* Fe3VO6 [#73]: r2SCAN+U (remark: the magnetic order is undecided) magnetic moment 3.0 μB/formula unit